DFT results

apatite-type Sr5V3O12Br by DFT (r2SCAN) => vibrational free energy at 50 K 61 meV/atom, vibrational free energy at 100 K 59 meV/atom, vibrational free energy at 200 K 45 meV/atom, vibrational free energy at 298 K 23 meV/atom, vibrational free energy at 600 K -81 meV/atom, vibrational free energy at 1000 K -274 meV/atom